Computed values

We ran PET-OMat-S (machine-learned potential) on La3Ni2S6 [I4/mmm] (+1.2% biaxial strain in the (001) plane) and found that its volume is 22 Å³/atom.

We ran DFT-r2SCAN on Sc2VAl3 [R-3m] and found that its volume is 18 Å³/atom.

When LaPt₂Al₅ [Immm, no. 71] is calculated with DFT-r2SCAN, the volume is 19 Å³/atom.

We ran r²SCAN+rVV10 on AuAsTe [Cm, no. 8] and found that its volume is 24 Å³/atom.

We ran DFT (LDA) on BaSr₃Ge₂Se₈ [Pm, no. 6] and found that its volume is 27 Å³/atom.

We ran r²SCAN-L on SrAg₃Ga [I4mm, no. 107] and found that its volume is 23 Å³/atom.

We ran DFT-PBEsol on PbSnSe₂ [P4/nmm, no. 129] and found that its volume is 27 Å³/atom.

When Hf₂ZrS₄Se₂ [P3̄m1, no. 164] is calculated with rev-vdW-DF2, the volume is 23 Å³/atom.